Computed values

CrFeF$_6$ (R$\bar{3}$); r2SCAN+U; vibrational entropy at 50 K: 8.0 J/(mol K); vibrational entropy at 100 K: 37.6 J/(mol K); vibrational entropy at 200 K: 107.2 J/(mol K); vibrational entropy at 298 K: 166.4 J/(mol K); vibrational entropy at 600 K: 289.6 J/(mol K); vibrational entropy at 1000 K: 388.0 J/(mol K)
zircon-type VYO$_4$; PET-OMAD-S (machine-learned potential); mean coefficient of linear thermal expansion at T = 300 K: 4.066 ×10⁻⁶ K⁻¹; Grüneisen parameter at 300 K: 0.679; isobaric heat capacity C$_p$ at T = 300 K: 112.20 J/(mol K); entropy at 298.15 K: 116.16 J/(mol K); vs experimental value: linear thermal expansion coefficient = 7.3 10⁻⁶/K, heat capacity = 115 J/(mol K) (zircon, 298 K)
zircon-type CrEuO$_4$; r2SCAN meta-GGA; constant-volume heat capacity (Cv, 50 K): 24.6 J/(mol K); constant-volume heat capacity (Cv, 100 K): 58.2 J/(mol K); constant-volume heat capacity (Cv, 200 K): 94.8 J/(mol K); constant-volume heat capacity (Cv, 298 K): 114.0 J/(mol K); constant-volume heat capacity (Cv, 600 K): 137.4 J/(mol K); constant-volume heat capacity (Cv, 1000 K): 144.6 J/(mol K)
ZrRuAl2 (Cmcm); PBEsol+DMFT; Sommerfeld coefficient γ: 9.256 mJ/(mol K²)
Sr$_3$NF$_3$ (Pm$\bar{3}$m); PET-OMAD-S (machine-learned potential); lowest zone-centre optic mode frequency (negative when imaginary): 91.41 cm⁻¹; mean coefficient of linear thermal expansion at T = 300 K: 17.00 ×10⁻⁶ K⁻¹; Grüneisen parameter at 300 K: 1.671; isobaric heat capacity C$_p$ at T = 300 K: 164.22 J/(mol K); entropy at 298.15 K: 215.18 J/(mol K)
Hf$_2$TiGe$_6$ (C222); PBEsol+DMFT; Sommerfeld coefficient γ: 8.964 mJ/(mol K²)
Ga$_2$Ti$_5$Si (I4/mcm); r2SCAN meta-GGA; ΔE$_{hull}$: 79 meV/atom; cohesive energy: 4.75 eV atom⁻¹; electronic density of states at the Fermi level N(E$_F$): 0.68 per eV per atom; unenhanced Sommerfeld coefficient γ: 12.80 mJ/(mol K²); ρ$_{calc}$: 5.22 g/cc
Fe$_3$Mg$_2$P (R$\bar{3}$m); r2SCAN meta-GGA; ΔE$_{hull}$: 183 meV/atom; cohesive energy: 3.63 eV atom⁻¹; electronic density of states at the Fermi level N(E$_F$): 0.67 per eV per atom; unenhanced Sommerfeld coefficient γ: 9.42 mJ/(mol K²); ρ$_{calc}$: 5.04 g/cc
Co$_6$Fe (R$\bar{3}$); r2SCAN, harmonic; upper-to-lower edge frequency ratio of the lowest phonon band gap (r2SCAN, 1 if no gap): 1; zero-point energy (ZPE) calculated with r2SCAN: 38.3 meV/atom; vibrational entropy S$_{vib}$ at 298 K (r2SCAN): 191.8 J/(mol K); volumetric lattice heat capacity C$_V$/V at 298 K from r2SCAN harmonic phonons: 3.471 MJ/(m³·K)
Zn$_3$WTi$_4$ (P4/mmm); r2SCAN meta-GGA; ΔE$_{hull}$: 22 meV/atom; cohesive energy: 4.08 eV atom⁻¹; electronic density of states at the Fermi level N(E$_F$): 0.58 per eV per atom; unenhanced Sommerfeld coefficient γ: 10.88 mJ/(mol K²); ρ$_{calc}$: 7.59 g/cc; formation enthalpy with spin-orbit coupling: -0.187 eV atom⁻¹
CoZrSiH (P4/nmm); r2SCAN meta-GGA; ΔE$_{hull}$: 0.0 meV/atom; cohesive energy: 5.07 eV atom⁻¹; electronic density of states at the Fermi level N(E$_F$): 0.34 per eV per atom; unenhanced Sommerfeld coefficient γ: 3.20 mJ/(mol K²); ρ$_{calc}$: 6.49 g/cc
Ca5Rh (Pnma); r2SCAN meta-GGA; ΔE$_{hull}$: 0.0 meV/atom; cohesive energy: 2.86 eV atom⁻¹; electronic density of states at the Fermi level N(E$_F$): 0.65 per eV per atom; unenhanced Sommerfeld coefficient γ: 9.18 mJ/(mol K²); ρ$_{calc}$: 2.44 g/cc